Computed values

mullite-type Bi2Al4O9 by r²SCAN -> Fröhlich polaron binding energy Ep (hole) 260 meV, Fröhlich polaron binding energy Ep (electron) 134 meV
ordered Mg0.5Cd0.5SnAs2 in I-4 by r²SCAN -> Fröhlich polaron binding energy Ep (hole) 5 meV, Fröhlich polaron binding energy Ep (electron) 2 meV
AgCuCdSiS4 in I-4 by r²SCAN -> Fröhlich polaron binding energy Ep (hole) 33 meV, Fröhlich polaron binding energy Ep (electron) 16 meV